In_Ga-N_O in monoclinic Ga2O3 was studied in DFT-HSE06, where its charge-state transition level (1+/0) referenced to the VBM equals 1.62 eV, its charge-state transition level (1+/0) under the CBM equals 2.57 eV, its charge-state transition level (0/1-) referenced to the VBM equals 2.40 eV and its charge-state transition level (0/1-) under the CBM equals 1.78 eV.
The Li_Ca defect in cubic CaIn2O4 (space group Fd-3m, No. 227) was studied in DD-RSH-CAM (remark: further charges may be stable), where its charge-state transition level (0/1-) referenced to the VBM equals 2.16 eV and its charge-state transition level (0/1-) under the CBM equals 2.78 eV.
N on O's site next to S on O's site in monoclinic HfO2 (space group P21/c) was studied in DFT-r2SCAN (remark: N_O–S_O(+5) may not be converged; the host may rearrange around N_O–S_O(+3); a level of N_O–S_O may be missing), where its charge-state transition level (5+/3+) referenced to the VBM equals 0.69 eV.
The Cl_O defect in sillenite-type Bi12TiO20 (8c (0.19, 0.19, 0.19)) was studied in DFT-HSE06 (remark: further charges may be stable), where its charge-state transition level (1+/1-) referenced to the VBM equals 3.43 eV and its charge-state transition level (1+/1-) under the CBM equals 0.10 eV.
The In_Mo defect in 2H-MoS2 (space group P6_3/mmc, No. 194) was studied in r2SCAN+rVV10 with HSE06 band edges (remark: further charges may be stable), where its charge-state transition level (0/1-) referenced to the VBM equals 0.43 eV and its charge-state transition level (0/1-) under the CBM equals 1.04 eV.
F on O's site in Bi3B5O12 (space group Pnma) (site 4c at 0.34 0.25 0.15) was studied in DFT-HSE06 (remark: further charges may be stable), where its charge-state transition level (1+/1-) referenced to the VBM equals 3.95 eV and its charge-state transition level (1+/1-) under the CBM equals 0.75 eV.
The V_K defect in rhombohedral KDyS2 (space group R-3m, No. 166) was studied in r2SCAN+rVV10 with HSE06 band edges (remark: 4f levels left out), where its charge-state transition level (1+/0) referenced to the VBM equals 0.23 eV, its charge-state transition level (1+/0) under the CBM equals 2.99 eV, its charge-state transition level (0/1-) referenced to the VBM equals 0.34 eV and its charge-state transition level (0/1-) under the CBM equals 2.88 eV.
The P_Si defect in stannite-type Cu2CdSiTe4 was studied in r2SCAN+rVV10 with HSE06 band edges, where its charge-state transition level (1+/0) referenced to the VBM equals 0.63 eV, its charge-state transition level (1+/0) under the CBM equals 0.67 eV, its charge-state transition level (0/1-) referenced to the VBM equals 1.03 eV and its charge-state transition level (0/1-) under the CBM equals 0.27 eV.